Calculated properties

monoclinic La$_{2}$OSe$_{2}$ [P2$_{1}$/c, monoclinic]
functional: r2SCAN meta-GGA
maximum phonon frequency: 415 cm^-1
average phonon frequency: 162 cm^-1
Debye temperature θ$_{D}$ from the average phonon frequency: 311 K
largest phonon band gap: 63 cm^-1
zero-point energy: 30.1 meV/atom
specific heat capacity at constant volume c$_{V}$ (T = 298 K): 0.259 J/(g K)

InSbSe [Cm]
functional: r²SCAN+rVV10
elastic modulus c$_{46}$: -4.3 GPa

monoclinic Ga$_{2}$AlB$_{3}$N$_{2}$Sb$_{4}$ [Cm, monoclinic]
functional: PET-MAD-S 1.6 (machine-learned potential)
formation energy per atom: 0.10 eV atom⁻¹

monoclinic SrCoMoN$_{3}$ [P2$_{1}$, monoclinic]
functional: r2SCAN meta-GGA
V/N: 14.0 A^3/atom

orthorhombic Ca$_{2}$Cu$_{2}$Ge$_{3}$ [Cmcm, orthorhombic]
functional: r2SCAN meta-GGA
real part of the dielectric constant at a wavelength of 633 nm: 10
Im(ε) at 633 nm: 12

Ba2Ag3In [Cm]
functional: r2SCAN meta-GGA
barium 5d density of states at the Fermi energy per eV per barium atom: 0.57
silver 4d density of states at the Fermi energy per eV per silver atom: 0.030
indium 5s density of states at the Fermi energy per eV per indium atom: 0.031
indium 5p density of states at the Fermi energy per eV per indium atom: 1.07

Li2ThCl8 [C2/m]
functional: r²SCAN+rVV10
mean net atomic charge of Li from Bader analysis: 0.90 e
mean net atomic charge of Th from Bader analysis: 2.62 e
mean net atomic charge of Cl from Bader analysis: -0.55 e

monoclinic Cu$_{2}$MgSiSe$_{2}$S$_{2}$ [C2, monoclinic]
functional: HSE06 hybrid DFT
calculated direct gap E$_{g}$^dir: 2.49 eV
calculated SOC-corrected band gap: 2.46 eV

TiMo [Pmmn], neutral Ti vacancy (next to 8 Mo and 6 Ti), 32-atom cell, Ti-rich
functional: HSE06 hybrid DFT
remark: doubtful: it includes the strain energy of another functional's geometry
defect formation enthalpy ΔH$_{f}$: 4.41 eV

cubic V$_{6}$CrCo [Pm$\bar{3}$, cubic]
functional: r²SCAN + SOC
Cr orbital moment for magnetization along the a axis: -0.014 Bohr magnetons

monoclinic RbAg$_{2}$PSe$_{2}$S$_{2}$ [C2, monoclinic]
functional: r²SCAN+rVV10
average QTAIM atomic volume of Rb: 25.2 Å3
average QTAIM atomic volume of Ag: 21.9 Å3
average QTAIM atomic volume of P: 12.6 Å3
average QTAIM atomic volume of Se: 29.9 Å3
average QTAIM atomic volume of S: 25.8 Å3

orthorhombic Y$_{3}$Ni$_{4}$Sn$_{4}$ [Immm, orthorhombic]
functional: r2SCAN meta-GGA
spectral extent of optical hyperbolicity: 0.00 eV
⟨ε$_{2}$^inter⟩ (800–2500 nm): 32

HgAsP [R3m]
functional: r²SCAN+rVV10
rms vibrational amplitude of mercury along a single axis at T = 0 K: 0.058 Å
rms vibrational amplitude of arsenic along a single axis at T = 0 K: 0.046 Å
rms vibrational amplitude of phosphorus along a single axis at T = 0 K: 0.054 Å

MgTa5Ru6 [Immm]
functional: r2SCAN meta-GGA
magnetisation μ$_{0M}$: 0.051 T
spin polarization at E$_{F}$: 40 %

CsKH2S2 [Pm], +2% biaxial strain in the (100) plane
functional: PET-OMat-S (machine-learned potential)
V/N: 29.6 A^3/atom

orthorhombic Ba$_{2}$GeSi$_{3}$ [Fmmm, orthorhombic]
functional: r2SCAN meta-GGA
V/N: 26.3 A^3/atom